DFT results

Formula, Symmetry, System, Theory, Remark, Result
CeHgRbSe3, Cmcm, -, r2SCAN+rVV10, -, maximum spin moment within an atomic sphere 1.02 Bohr magnetons; average spin splitting in the highest 1 eV of occupied states 0.000 eV; average spin splitting within 1 eV above the conduction band minimum 0.006 eV; total energy of the lowest non-AM ordering minus that of the lowest AM ordering 0.0 meV per magnetic atom
Al3C5Zr3(10-10), P63/mmc, "outermost layer 2 C (out of Zr2Al2C3), subsurface Zr2Al2C (out of Zr2Al2C3) and Zr2Al2C4", r2SCAN meta-GGA, -, Δz of surface C (positive away from the slab center) -0.41 angstrom
ReS2Se2Sn, P-6m2, -, HSE06 hybrid DFT, doubtful: it includes the strain energy of another functional's geometry, heat of formation -0.11 eV/atom
CuSe3SmSr, Cmcm, -, r2SCAN+rVV10, 4f levels left out, ΔE_hull 0.0 meV per atom; volumetric mass density 6.02 g/cm³
δ′-NbN, P63/mmc, -, r2SCAN meta-GGA, -, Nb 4d partial density of states at the Fermi level per eV per Nb atom 0.28; N 2p partial density of states at the Fermi level per eV per N atom 0.046
anti-K2NiF4-type Ba4OSb2, -, -, HSE06+SOC, -, intrinsic carrier concentration at 600 K 1.9e+15 per cm³; intrinsic carrier concentration at 900 K 8.7e+16 per cm³
B6CaO18SnSr6, R-3, -, HSE06 hybrid DFT, -, calculated energy gap 5.88 eV
CaF6LaNa, P3, -, r2SCAN+SOC, -, spin-orbit-induced spin splitting in the valence band 0.00 meV; energy separation of the spin-split conduction bands 3 meV